Formula  Space group  Functional  Result
tetragonal PuTc2Ge2C  #123  r²SCAN  unsigned on-site spin magnetic moment (Pu, w/ SOC) 4.53 μB; net spin magnetisation including spin-orbit coupling 5.36 μB per formula unit
tetragonal MnCuAu2  #139  r²SCAN  unsigned on-site spin magnetic moment (Mn, w/ SOC) 4.18 μB
K2NaNpBr6  P21/c  r2SCAN+U  unsigned on-site spin magnetic moment (Np, w/ SOC) 3.65 μB; net spin magnetisation including spin-orbit coupling 3.88 μB per formula unit
monoclinic KNa2GdI6  #5  r2SCAN+rVV10  unsigned on-site spin magnetic moment (Gd, w/ SOC) 6.98 μB; net spin magnetisation including spin-orbit coupling 6.98 μB per formula unit
monoclinic Hg2In3TiCl6  #12  r2SCAN+U+rVV10  unsigned on-site spin magnetic moment (Ti, w/ SOC) 0.85 μB; net spin magnetisation including spin-orbit coupling 1.00 μB per formula unit
hexagonal Yb5Sn3  #193  r²SCAN  unsigned on-site spin magnetic moment (Yb, w/ SOC) 0.18 μB; net spin magnetisation including spin-orbit coupling 0.62 μB per formula unit
hexagonal Hf3FeAl3Ge2  #189  r²SCAN  unsigned on-site spin magnetic moment (Fe, w/ SOC) 0.88 μB
orthorhombic Ba2BiFeS5  #62  r2SCAN+rVV10  unsigned on-site spin magnetic moment (Fe, w/ SOC) 3.46 μB
HfVRu2  Fm-3m  r²SCAN  unsigned on-site spin magnetic moment (V, w/ SOC) 1.13 μB
TlCuF5  C2/c  r2SCAN+U  unsigned on-site spin magnetic moment (Cu, w/ SOC) 0.81 μB
tetragonal RuPd12Pt3  #123  r²SCAN  unsigned on-site spin magnetic moment (Ru, w/ SOC) 2.28 μB; unsigned on-site spin magnetic moment (Pt, w/ SOC) 0.17 μB; net spin magnetisation including spin-orbit coupling 5.95 μB per formula unit
Na3AgNp2Te6  C2/m  r2SCAN+rVV10  unsigned on-site spin magnetic moment (Np, w/ SOC) 3.11 μB
cubic CaCu3Fe2Sb2O12  #201  r2SCAN+U  unsigned on-site spin magnetic moment (Cu, w/ SOC) 0.64 μB; unsigned on-site spin magnetic moment (Fe, w/ SOC) 4.01 μB; net spin magnetisation including spin-orbit coupling 7.00 μB per formula unit
tetragonal Cm2GeMoO8  #82  r²SCAN  abs(ms) on Cm (SOC) 6.30 μB
orthorhombic Gd3Cu4Sn4  #71  r²SCAN  unsigned on-site spin magnetic moment (Gd, w/ SOC) 7.09 μB
triclinic CuHg2NiF8  #2  r2SCAN+U  unsigned on-site spin magnetic moment (Cu, w/ SOC) 0.78 μB; unsigned on-site spin magnetic moment (Ni, w/ SOC) 1.73 μB